* TaNbAs2P2 (space group #8): PBEsol formation enthalpy -0.65 eV atom⁻¹
* Rb2EuGaSi4O12 (space group #15): r²SCAN formation enthalpy -2.86 eV atom⁻¹
* C2N2 (space group #61): r²SCAN formation enthalpy 0.73 eV atom⁻¹
* Sc4BiAsTe2 (space group #10): r²SCAN formation enthalpy -1.27 eV atom⁻¹
* V8NiPd (space group Cmmm): r²SCAN formation enthalpy -0.06 eV atom⁻¹
* Na3AsS4 (space group I-43m): PBEsol formation enthalpy -0.77 eV atom⁻¹
* BaSrBiMgO6 (space group #216): r²SCAN formation enthalpy -2.15 eV atom⁻¹
* Li4Mn3NbS8 (space group R-3m): r²SCAN formation enthalpy -1.22 eV atom⁻¹
* BaMnRhAs2 (space group #119): r²SCAN formation enthalpy -0.89 eV atom⁻¹
* Lu2NiIrAl4 (space group #38), 1 + 1 superlattice: MACE-MPA-0 (machine-learned potential) formation enthalpy -0.77 eV atom⁻¹
* C6H4I2N2O2 (space group #14): r2SCAN+rVV10 formation enthalpy 0.03 eV atom⁻¹
* tetragonal zircon BiVO4 (space group #141): r2SCAN+rVV10 formation enthalpy -2.15 eV atom⁻¹
* NiPtCu3 (space group #44): HSE06 (remark: doubtful: it includes the strain energy of another functional's geometry) formation enthalpy -0.02 eV atom⁻¹
* Rh3Ir4 (space group #139): r²SCAN formation enthalpy -0.02 eV atom⁻¹
* Hf2Zr2S5O (space group Cm): PBEsol formation enthalpy -1.90 eV atom⁻¹
* TiTaW2Mo4 (space group #123): optPBE-vdW (remark: doubtful: it includes the strain energy of another functional's geometry) formation enthalpy -0.14 eV atom⁻¹
* ferroelectric orthorhombic ZrO2: r²SCAN (remark: doubtful: it includes the strain energy of another functional's geometry) formation enthalpy -3.75 eV atom⁻¹; vs expt.: ZrO2 (phase not stated): formation enthalpy -1080 kJ/mol (298 K)
* RbLiTeBr4Cl2 (space group #5): HSE06 formation enthalpy -1.12 eV atom⁻¹
* Ce3Pd20Ge6 (space group #225): r²SCAN formation enthalpy -0.66 eV atom⁻¹
* BaFeSi4O10 (space group #130): r2SCAN+U formation enthalpy -3.00 eV atom⁻¹
* Sr2Ti3SnO9 (space group Pm): r²SCAN formation enthalpy -3.11 eV atom⁻¹
* Ba2ZnGe2 (space group C2/m): r²SCAN formation enthalpy -0.57 eV atom⁻¹
* HoHBr2 (space group #194): HSE06+D3 formation enthalpy -1.74 eV atom⁻¹
* Hf3NiSi3 (space group #12): r²SCAN formation enthalpy -0.89 eV atom⁻¹
* BaCu2GeS4 (space group I222): LDA formation enthalpy -0.87 eV atom⁻¹
* Zr5B8Sb2 (space group #187): r²SCAN formation enthalpy -0.90 eV atom⁻¹
* Ba2InGaO5 (space group Ima2): WC (remark: doubtful: it includes the strain energy of another functional's geometry) formation enthalpy -2.23 eV atom⁻¹
* TlCuAsSe3 (space group #11): r2SCAN+rVV10 formation enthalpy -0.21 eV atom⁻¹
* Pt2Ru3O7 (space group #36): r²SCAN formation enthalpy -0.86 eV atom⁻¹
* YMg4Ni2 (space group P42/mnm): r²SCAN formation enthalpy -0.09 eV atom⁻¹
* Cs2LiSrCl5 (space group #36): r2SCAN+rVV10 formation enthalpy -2.46 eV atom⁻¹
* K2I3Br (space group C2/m): r²SCAN formation enthalpy -1.25 eV atom⁻¹